DFT results

Task: estimate the r2SCAN result for NiRuGe [Cm, #8].
Answer: average QTAIM atomic volume of Ni 10.8 Å^3, average QTAIM atomic volume of Ru 15.0 Å^3 and average QTAIM atomic volume of Ge 12.5 Å^3

Task: estimate the r2SCAN result for Ca2ScGaSe5 [Cmc21].
Answer: average QTAIM atomic volume of Ca 14.4 Å^3, average QTAIM atomic volume of Sc 10.8 Å^3, average QTAIM atomic volume of Ga 13.6 Å^3 and average QTAIM atomic volume of Se 32.8 Å^3

Task: estimate the r2SCAN result for CeRu2Al10 [Cmcm].
Answer: average QTAIM atomic volume of Ce 20.5 Å^3, average QTAIM atomic volume of Ru 36.1 Å^3 and average QTAIM atomic volume of Al 11.9 Å^3

Q: What does r2SCAN+rVV10 give for TlSrTeI [R3m, #160]?
A: The average QTAIM atomic volume of Tl is 36.8 Å^3, the average QTAIM atomic volume of Sr is 20.6 Å^3, the average QTAIM atomic volume of Te is 49.1 Å^3 and the average QTAIM atomic volume of I is 53.8 Å^3.

Task: estimate the r2SCAN result for Ta3W2 [I4/mmm].
Answer: average QTAIM atomic volume of Ta 15.7 Å^3 and average QTAIM atomic volume of W 19.1 Å^3

Task: estimate the r2SCAN result for CaZn2Ga [Amm2].
Answer: average QTAIM atomic volume of Ca 13.8 Å^3, average QTAIM atomic volume of Zn 19.5 Å^3 and average QTAIM atomic volume of Ga 22.7 Å^3

Q: What does r2SCAN give for Cu5Au [Cm, #8]?
A: The average QTAIM atomic volume of Cu is 11.6 Å^3 and the average QTAIM atomic volume of Au is 17.4 Å^3.

Q: What does r2SCAN give for KRhO2 [R-3m, #166]?
A: The average QTAIM atomic volume of K is 15.8 Å^3, the average QTAIM atomic volume of Rh is 12.8 Å^3 and the average QTAIM atomic volume of O is 10.8 Å^3.

Q: What does r2SCAN+rVV10 give for K2LiAsS4 [Fddd, #70]?
A: The average QTAIM atomic volume of K is 23.4 Å^3, the average QTAIM atomic volume of Li is 3.3 Å^3, the average QTAIM atomic volume of As is 14.2 Å^3 and the average QTAIM atomic volume of S is 36.1 Å^3.

Q: What does r2SCAN+rVV10 give for C15H15ClN4O4 [P-1]?
A: The average QTAIM atomic volume of C is 9.5 Å^3, the average QTAIM atomic volume of H is 5.7 Å^3, the average QTAIM atomic volume of O is 16.5 Å^3, the average QTAIM atomic volume of N is 11.7 Å^3 and the average QTAIM atomic volume of Cl is 27.4 Å^3.

Q: What does r2SCAN give for Mg14ZnAl [Amm2]?
A: The average QTAIM atomic volume of Mg is 14.0 Å^3, the average QTAIM atomic volume of Zn is 45.7 Å^3 and the average QTAIM atomic volume of Al is 50.5 Å^3.

Q: What does r2SCAN+rVV10 give for C4H8Cl2GeO2 [C2/c, #15]?
A: The average QTAIM atomic volume of Ge is 19.2 Å^3, the average QTAIM atomic volume of H is 6.4 Å^3, the average QTAIM atomic volume of C is 7.4 Å^3, the average QTAIM atomic volume of O is 12.2 Å^3 and the average QTAIM atomic volume of Cl is 31.2 Å^3.

Q: What does r2SCAN+rVV10 give for BaGa2I8 [C2/m, #12]?
A: The average QTAIM atomic volume of Ba is 31.0 Å^3, the average QTAIM atomic volume of Ga is 15.2 Å^3 and the average QTAIM atomic volume of I is 51.0 Å^3.

Q: What does r2SCAN+U give for RbCr(CO3)2 [R-3]?
A: The average QTAIM atomic volume of Rb is 26.1 Å^3, the average QTAIM atomic volume of Cr is 7.8 Å^3, the average QTAIM atomic volume of C is 3.1 Å^3 and the average QTAIM atomic volume of O is 14.2 Å^3.

Q: What does r2SCAN give for Mg2PdPt [Cmmm, #65]?
A: The average QTAIM atomic volume of Mg is 5.3 Å^3, the average QTAIM atomic volume of Pd is 23.9 Å^3 and the average QTAIM atomic volume of Pt is 27.6 Å^3.

Task: estimate the r2SCAN+U+rVV10 result for CsFeI4 [Ccce, #68].
Answer: average QTAIM atomic volume of Cs 40.8 Å^3, average QTAIM atomic volume of Fe 14.2 Å^3 and average QTAIM atomic volume of I 54.8 Å^3